Computed values

Task: estimate the r2SCAN result for monoclinic Sc2(SeO3)2(SeO4) [P21/c].
Answer: pressure derivative of the band gap 29.5 meV/GPa, calculated band gap volume deformation potential -1.45 eV, calculated volume deformation potential of the minimum direct band gap -1.55 eV and bulk modulus B 49.0 GPa

Q: What does r²SCAN+rVV10 with HSE06 band edges give for a trigonal zirconium ditelluride (0001)/orthorhombic lanthanum ferrite (110) Schottky contact (remark: this method failed a lab check: a barrier's change between two metals on one substrate)?
A: The n-type Schottky barrier is 1.97 eV and the p-type Schottky barrier is 1.69 eV.

Q: What does r²SCAN+SOC give for tetragonal Zr2MnPd [P4/mmm]?
A: The orbital moment of Pd for c-axis magnetisation is 0.004 μB and the Pd orbital moment for magnetization along the a axis is 0.009 μB.

Task: estimate the r2SCAN result for ZrRhIr2 [P4/mmm].
Answer: σ_abs/V for a small spherical nanoparticle in water at λ = 400–700 nm 10 μm²/μm³ and σ_abs/V for a small spherical nanoparticle in water at λ = 700–1350 nm 4.0 μm²/μm³

Task: estimate the r²SCAN+rVV10 with HSE06 band edges result for the indium monoselenide (0001) [P63/mmc]/trigonal lanthanum oxide (0001) interface, coincidence cell 3.
Answer: valence band offset Ev(film) − Ev(substrate) 0.752 eV and conduction band offset Ec(film) − Ec(substrate) -3.40 eV

Task: estimate the r2SCAN result for pyrochlore Cu2Hg2SF6.
Answer: magnetic moment per atom 0.18 μ_B/atom

Task: estimate the r2SCAN result for triclinic BaTi12Se16 [P-1].
Answer: first-neighbor distance r(Ti–Se) 2.55 Å and first-neighbor distance r(Ba–Se) 3.35 Å

Q: What does r2SCAN give for half-Heusler TiRhBi?
A: The static dielectric constant κ is 29.0.

Task: estimate the r2SCAN result for tetragonal NaAlSe2 [I4/mcm].
Answer: electron effective mass m* 0.22 m₀

Task: estimate the r2SCAN result for Zr2V2SnSi [P4mm].
Answer: magnetic moment per atom 0.00 μ_B/atom

Q: What does r2SCAN give for hexagonal Ti6InGa [P-6m2]?
A: The PDOS(EF) of titanium 3d orbitals per eV per atom of Ti is 0.53, the PDOS(EF) of indium 5s orbitals per eV per atom of In is 0.005, the PDOS(EF) of indium 5p orbitals per eV per atom of In is 0.11, the PDOS(EF) of gallium 4s orbitals per eV per atom of Ga is 0.006 and the PDOS(EF) of gallium 4p orbitals per eV per atom of Ga is 0.10.

Task: estimate the r²SCAN+rVV10 result for Ba5Sn2As6 [Pbam].
Answer: valence-band separation Ev1 − Ev2 0.00 eV

Task: estimate the r2SCAN result for monoclinic Ba3RhAg [P21/m].
Answer: bare plasma frequency ωpl 2.00 eV, √⟨v_F²⟩ 3.80 ×10⁵ m/s, figure of merit ρ0λ 49.5 ×10⁻¹⁶ Ω m², minimum plasma energy ħω_p 1.61 eV, ωp,max 2.18 eV and ρ × λ (best axis) 43.0 ×10⁻¹⁶ Ω m²

Task: estimate the r²SCAN+SOC result for orthorhombic HgZnSe2 [Pmn21] (remark: The undoped crystal's own electrons and holes change the coefficient by 10 μV/K or more up to 10¹⁸ per cm³ at 600 K and up to 10¹⁹ at 900 K, and the second set's often at heavier doping and lower temperature too. Those values, of which some even have their sign reversed, hang on the gap, and on giving electrons and holes the same relaxation time. r2SCAN usually makes a gap too narrow. HSE06 gives these bands a gap of 0.81 eV).
Answer: intrinsic c-axis conductivity per unit relaxation time (σc/τ) at T = 300 K 0.0016 ×10¹⁸ per Ω m s, intrinsic c-axis conductivity per unit relaxation time (σc/τ) at T = 600 K 0.10 ×10¹⁸ per Ω m s and intrinsic c-axis conductivity per unit relaxation time (σc/τ) at T = 900 K 0.51 ×10¹⁸ per Ω m s

Task: estimate the r2SCAN result for tetragonal Sc5MgCo4 [P4/mmm].
Answer: ε″ (interband, 0.5 eV) 32, ε″ (interband, 0.75 eV) 25, ε″ (interband, 1 eV) 25, ε″ (interband, 1.25 eV) 19, ε″ (interband, 1.5 eV) 17 and ε″ (interband, 2 eV) 15

Task: estimate the r²SCAN with the coupling to phonons result for cubic Sc4RuAl3 [Im-3m] (spin-orbit: if heavy).
Answer: Sommerfeld coefficient γ (r2SCAN, SOC-corrected where applicable) 38.31 mJ/(mol K²)

Task: estimate the r2SCAN result for rhombohedral SrRhH6 [R-3m].
Answer: calculated E_gap 0.00 eV

Task: estimate the r2SCAN result for orthorhombic FeNi2B [Pnma] ((001) in-plane biaxial strain of +1%).
Answer: magnetic moment per atom 0.79 μ_B/atom

Q: What does HSE06 give for monoclinic RaMn(SO4)2 [C2/m]?
A: The calculated E_gap is 5.69 eV.

Q: What does r2SCAN give for orthorhombic Ca8InGa2 [Immm]?
A: The spontaneous magnetization is 0.020 T and the spin polarization at the Fermi level is 37 %.

Task: estimate the r²SCAN+rVV10 result for monoclinic La3SnO [C2/m].
Answer: C11 90.4 GPa, C12 4.9 GPa, C13 45.9 GPa, C22 93.4 GPa, C23 48.4 GPa and C33 95.9 GPa

Q: What does r2SCAN give for rhombohedral Ba2Cu3RhF12 [R-3m]?
A: The spontaneous magnetization is 0.089 T and the spin polarization at the Fermi level is -100 %.

Q: What does PBEsol give for LaAgCuAl3 [P-6m2] (on the lattice of LaAgCuZn3)?
A: The density of states within about 0.2 eV of the Fermi energy is 0.267 states/eV per atom, the direction-averaged Drude plasma frequency is 4.255 eV, the bare in-plane plasma frequency ωp,ab is 4.500 eV, the ωp ∥ c is 3.716 eV, the mean ρ0 × λ over crystal directions is 19.07 10⁻¹⁶ Ω m² and the in-plane ρλ product is 16.96 10⁻¹⁶ Ω m².

Task: estimate the r2SCAN result for Y8Sn5Sb [I-4].
Answer: heat of formation -0.94 eV atom⁻¹